## HO–Si(NH)–CH2–Si–OH dimers at +0.5% strain
PBE results
strain and steric energy penalty: 1.04 eV per dimer